First-principles data

Calculations on C3MoTi3 [Cmcm] with r²SCAN yield a bulk elastic modulus of 246 GPa.
Calculations on C8H4Cl2S8 [C2/m] with r2SCAN+rVV10 yield a reflectance dip wavelength of 650 nm and a reflectance at the dip of 9 %.